Calculations on electrons as charge carriers in stannite CZGeSe with r2SCAN + SOC (remark: The undoped crystal's own electrons and holes change the coefficient by 10 μV/K or more up to 10¹⁸ per cm³ at 300 K, up to 10¹⁹ at 600 K and up to 10²⁰ at 900 K, and the second set's often at heavier doping and lower temperature too. Those values hang on the gap, and on giving electrons and holes the same relaxation time. r2SCAN usually makes a gap too narrow. HSE06 gives these bands a gap of 0.73 eV) yield a highest power factor normalised by the relaxation time at 300 K with a Seebeck coefficient of magnitude no less than 100 microvolts per K of 0.74 ×10¹⁰ W/(m K² s).
With r²SCAN, we obtain for La2Mg2Co [P4/mmm, #123] a distance between the nearest lanthanum and cobalt atoms of 2.60 Å, a distance between the nearest magnesium and cobalt atoms of 2.61 Å and a minimum Mg–Mg interatomic distance of 3.67 Å.
Calculations on La3InTe6 [Cmc21, #36] with r2SCAN+rVV10 yield a heat of formation of -1.48 eV/atom.
With r²SCAN, we obtain for AuScO2 (01-15) [R-3m, #166] (outermost layer half a plane of Au, subsurface O, from the bulk band edges) a VBM depth below vacuum of 4.80 eV.
With r2SCAN with HSE06 band edges, we obtain for a N-on-O substitution in monoclinic aluminum orthoniobate [C2/m, #12] (site 4i at 0.27 0 0.17) a free-to-bound emission linewidth at 300 K (electron capture in charge state 0) of 0.75 eV.
Calculations on Ca8Ir2Cu [Cm, #8] with r²SCAN yield a calculated band gap with SOC of 0.00 eV.
With r²SCAN, we obtain for YSnO2N [P63cm, #185] an E_above_hull of 31 meV atom⁻¹, an atomization energy per atom of 5.78 eV/atom, a calculated density of 6.14 g/cm³ and a heat of formation with spin-orbit effects included of -2.204 eV/atom.
With r²SCAN, we obtain for Pu3B2N4 [Immm, #71] an atomization energy per atom of 6.00 eV/atom, a calculated density of 11.97 g/cm³ and a heat of formation with spin-orbit effects included of -1.415 eV/atom.
Calculations on ScHf4Zr3 [Pmm2, #25] with r²SCAN yield a C11 of 222 GPa, a C12 of 47.6 GPa, a C13 of 39.4 GPa, a C22 of 162 GPa, a C23 of 81.1 GPa and a C33 of 164 GPa.
With r2SCAN+rVV10, we obtain for chalcopyrite copper gallium ditelluride (at 600 K) a lattice thermal conductivity (κl) along [100] of 5.6 W/mK, a LTC along the b-axis of 5.6 W/mK and a lattice part of the thermal conductivity along c of 5.6 W/mK.
With r²SCAN, we obtain for Ti2VMn5Co4Ge4 [P-42m, #111] a calculated band gap of 0.00 eV.
With r2SCAN+rVV10 on a learned potential's paths, we obtain for Al diffusion via vacancies in ordered In0.875Al0.125P [F-43m, #216] (ion charge: 3, path: the easiest) a migration barrier via the ion's own sites only of 4.69 eV.
Calculations on CuNiCoO4 [C2/m, #12] with r2SCAN+U yield a spin polarization at the Fermi level of -100 %.
Calculations on amorphous Si16Sb12Te49S23 with r2SCAN+rVV10 (remark: a learned potential made the glass) yield a harmonic phonon specific heat at 100 K of 0.187 kJ/(kg K), a harmonic phonon specific heat at 150 K of 0.219 kJ/(kg K), a harmonic phonon specific heat at 200 K of 0.238 kJ/(kg K), a harmonic phonon specific heat at 250 K of 0.249 kJ/(kg K), a harmonic phonon specific heat at 300 K of 0.257 kJ/(kg K) and a harmonic phonon specific heat at 400 K of 0.266 kJ/(kg K).
With r²SCAN, we obtain for ordered Hf0.5Ti0.5As [P63mc, #186] a real permittivity ε′ at 633 nm of 0.27 and an imaginary relative permittivity (2nk) at 633 nm of 17.
With r2SCAN + SOC, we obtain for TlBS3 [P21/c, #14] a thermoelectric power of the undoped crystal at 900 K with density-of-states scattering of -388 μV/K.
With r²SCAN, we obtain for ordered Ba0.5Sr0.5Mg [Fm-3m, #225] a shear modulus of 11.6 GPa, a Young modulus of 28.8 GPa, a Poisson's coefficient ν of 0.24, a calculated density of 2.88 g/cm³, a K of 18.6 GPa and a universal anisotropy index A^U of 1.7.
With HSE06, we obtain for RbKOsF6 [P312, #149] a calculated band gap of 2.29 eV.
With PBE0, we obtain for an Ag-on-Sr substitution in strontium zirconium trioxide [Pnma, #62] (1 in 8) a calculated max. energy gap near EF of 3.817 eV, a calculated E_LUMO − E_HOMO of 2.170 eV, a total spin magnetic moment of the cell of 1 μ_B and a maximum site-projected spin moment of 0.380 μ_B.
Calculations on Zr2PdZn2 [C2/m, #12] with r²SCAN yield a volume of 17.7 Å³/atom.
Calculations on Pnma NiSi(011) on Pmn21 Cu2HgSiS4(110) with r2SCAN+rVV10 (remark: this method failed a lab check: work of separation) yield a W_sep of 1.34 J m⁻².
With r²SCAN, we obtain for BaSn(SO4)2 [P-3, #147] an in-plane (ab) electron effective mass of 1.4 m_e and an electron effective mass along the c axis of 12 m_e.
With r²SCAN, we obtain for ordered W0.5Mo0.5Pt [P4/mmm, #123] a calculated density of 18.28 g/cm³, an average nearest-neighbour interatomic distance of 2.713 Å, a cell parameter a of 3.837 Å, a c lattice constant of 4.133 Å and a minimum W–neighbor distance d_min of 2.713 Å.
With SevenNet-0 (machine-learned potential), we obtain for Pd2RhIn3 [P-3m1, #164] a volume of 17.7 Å³/atom.